CrCo2Ni (space group P4/mmm) by r2SCAN => density of states at the Fermi level 0.67 per eV per atom
TcThAsN (space group P4/nmm, no. 129) by r2SCAN => density of states at the Fermi level 0.29 per eV per atom
Sn₂Ca₅ (space group Ibam, no. 72) by r2SCAN => density of states at the Fermi level 0.054 per eV per atom
PtBi3 (space group Im-3) by r2SCAN+rVV10 => density of states at the Fermi level 0.54 per eV per atom
RhPtGa2 (space group P4/mmm) by r2SCAN => density of states at the Fermi level 0.30 per eV per atom
La₄GeAsI₂ (space group P2/m, no. 10) by r2SCAN+rVV10 => density of states at the Fermi level 0.49 per eV per atom
Cd₂Sm (space group P6/mmm, no. 191) by r2SCAN => density of states at the Fermi level 0.71 per eV per atom
Ga₂Cu₂Zr (space group I4/mmm, no. 139) by r2SCAN => density of states at the Fermi level 0.37 per eV per atom